Formula	Symmetry	Method	Density of states within about 0.2 eV of the Fermi level [states/eV per atom]	Mean Fermi velocity [10⁵ m/s]
TiPd	P4/mmm, tetragonal	AM05	1.173	3.879